Simulation summary

crystal; system; method; maximum PF/τ at 300 K [×10¹⁰ W/(m K² s)]; maximum PF/τ at 600 K [×10¹⁰ W/(m K² s)]; maximum PF/τ at 900 K [×10¹⁰ W/(m K² s)]
tetragonal F2Mg; n-type conduction; r2SCAN+SOC; 3.1; 8.6; 16